Simulation summary

crystal	symmetry	method	net magnetic moment μ [μB/atom]
FeScO2(OH)2	Fdd2, No. 43	r2SCAN	0.00
NaAuHfTe3	P2_1/m, No. 11	r2SCAN	0.00
MgCu4In	F-43m, No. 216	PBE	0.00
Ca3SiO	C222_1, No. 20	HSE06	0.00